Computed values

[DFT-PBEsol] Cd3SnZnTe5 [R3m]: theoretical density = 7.197 g/cm3, average nearest-neighbor distance ⟨dNN⟩ = 2.947 Å, lattice parameter a = 4.219 Å, c = 52.07 Å, mean distance d_avg of the 6 nearest atoms from the Cd site = 3.004 Å
[r2SCAN+rVV10] BiY2RbTe2 [P-3m1, No. 164]: theoretical density = 5.77 g/cm3, atomisation energy per atom = 4.33 eV/atom
[DFT-r2SCAN] SnPbCa2Sr4O2 [P4/mmm, No. 123]: theoretical density = 5.07 g/cm3, signed distance to the hull of all other phases (positive above) = 35 meV/atom, atomisation energy per atom = 4.00 eV/atom, density of states at the Fermi level = 0.01 per eV per atom
[DFT-r2SCAN] VCsTeO6 [Ima2, No. 46]: theoretical density = 5.27 g/cm3, signed distance to the hull of all other phases (positive above) = -31 meV/atom, atomisation energy per atom = 4.63 eV/atom
[DFT-r2SCAN] AuPd6Ni2 [C2/m, No. 12]: theoretical density = 12.2 g/cm3
[DFT-r2SCAN] Fe2YbGe2 [I4/mmm, No. 139]: theoretical density = 8.52 g/cm3, signed distance to the hull of all other phases (positive above) = 4 meV/atom, density of states at the Fermi level = 0.95 per eV per atom
[DFT-r2SCAN] Be3In2Te4 [I-4m2], no spin: theoretical density = 5.46 g/cm3, atomisation energy per atom = 3.16 eV/atom, density of states at the Fermi level = 0.081 per eV per atom
[r2SCAN+U] V6Ti4RbCsO24 [R-3, No. 148]: theoretical density = 3.33 g/cm3, signed distance to the hull of all other phases (positive above) = 0 meV/atom